{"compound": "ordered Sn0.5Ge2.5Pb", "space_group": "Pmm2, no. 25", "method": "MACE-MPA-0 (machine-learned potential)", "cell volume [Å³]": 232.0, "number of atoms in the cell": 8}
{"compound": "Ba2MgSb2", "space_group": "P-3m1, no. 164", "method": "DFT (r2SCAN)", "cell volume (5 atoms) [Å³]": 197.7}
{"compound": "ZrCo6Si2Ge4", "space_group": "P-6m2", "method": "WC", "cell volume (Z = 1) [Å³]": 162.9, "volume per atom [Å³]": 12.53}
{"compound": "Mg5Nb3N8", "space_group": "R-3m, no. 166", "method": "DFT (r2SCAN)", "cell volume (hexagonal axes, 48 atoms) [Å³]": 498.7, "volume per atom [Å³]": 10.39}